When Sr4SSe3 (Cmmm) is calculated with HSE06, the unit cell volume is 480.1 Å³, the number of atoms in the cell is 16 and the volume per atom is 30.01 Å³. When SbTe3 (P4/mmm) is calculated with r2SCAN+rVV10, the unit cell volume (4 atoms) is 125.3 Å³ and the volume per atom is 31.33 Å³. We ran PET-OMat-S (machine-learned potential) on Co3NiCu3Ag (P-6m2) and found that its unit cell volume (Z = 1) is 96.77 Å³ and its volume per atom is 12.10 Å³. We ran PET-MAD-S 1.6 (machine-learned potential) on MgTaCu2 (Pmmm) and found that its cell volume V is 58.92 Å³ and its number of formula units Z is 1. When SnIn2Se4 (I-4m2) is calculated with r2SCAN, the unit-cell volume is 369.0 Å³, the number of formula units Z is 2 and the volume per atom is 26.36 Å³. We ran vdW-DF-cx on Cu3N (Pm-3m) and found that its unit cell volume (Z = 1) is 54.24 Å³. We ran PBEsol on parascandolaite (KMgF3) and found that its unit cell volume is 63.60 Å³ and its number of atoms in the cell is 5. When ilmenite-type ZnSnO3 (R-3) is calculated with SevenNet-l3i5+D3(BJ) (machine-learned potential), the volume of the unit cell (hexagonal axes) is 350.2 Å³ and the number of atoms in the cell is 30. When Ga2SbB3N6 (P3m1) is calculated with PET-OMat-S (machine-learned potential), the unit cell volume (Z = 1) is 113.4 Å³. When YNbO4 (Pmc21) is calculated with MACE-MPA-0 (machine-learned potential), the volume of the unit cell is 153.7 Å³ and the number of atoms in the cell is 12. We ran PET-OMat-S+D3(BJ) (machine-learned potential) on Al4TeSe2S (P3m1) and found that its cell volume (8 atoms) is 200.9 Å³. When KAlSiS4 (I-4) is calculated with PBE, the unit cell volume is 360.6 Å³ and the number of atoms in the cell is 14. We ran PBEsol on SnIn2GeP4 (Fmm2) and found that its unit cell volume is 750.3 Å³ and its number of formula units Z is 4. When Cu2MgAlTe4 (I-42m) is calculated with r2SCAN+rVV10, the volume of the unit cell (Z = 2) is 447.4 Å³. We ran r2SCAN on ZrAuIn2 (P4/mmm) and found that its cell volume is 82.28 Å³ and its number of atoms in the cell is 4. We ran r2SCAN on LuZr4In (Cmmm) and found that its volume of the unit cell (12 atoms) is 285.2 Å³. When C6Al2Cl10N2S4 (P-1) is calculated with rVV10, the unit cell volume (24 atoms) is 519.3 Å³. We ran mBEEF on NiWAs2 (P63/mmc) and found that its cell volume V (8 atoms) is 117.7 Å³ and its volume per atom is 14.71 Å³. We ran PBE on Co3Fe (Pm-3m) and found that its volume of the unit cell (4 atoms) is 44.63 Å³. When ScRu2BP (Cmcm) is calculated with r2SCAN, the conventional cell volume is 283.5 Å³ and the number of formula units Z is 4. When Sr4Pt3P (Pmm2) is calculated with LDA, the unit-cell volume is 201.2 Å³ and the number of formula units Z is 1. We ran PBE on W2SiC (P4/mmm) and found that its volume of the conventional unit cell (Z = 1) is 52.85 Å³ and its volume per atom is 13.21 Å³. When LuB2C4 (Pmma) is calculated with r2SCAN, the volume of the conventional unit cell is 135.7 Å³ and the number of atoms in the cell is 14. We ran r2SCAN on Cu16MnMo7O32 (P1) and found that its unit cell volume is 718.5 Å³ and its number of atoms in the cell is 56.